Calculated properties

Formula; Space group; Case; Functional; Surface energy [J/m2]
Ruddlesden–Popper NaLaTiO4; -; (102) face, Na termination above O; r²SCAN; 1.15
fcc ruthenium; -; (211) face; r²SCAN; 3.05
strontium nitride hydride (Sr2NH); No. 166; (11-20) face, 13.2 Å film; PBEsol+D3; 1.30
nickel niobate (NiNb2O6); No. 136; (210) face; r2SCAN+U; 1.23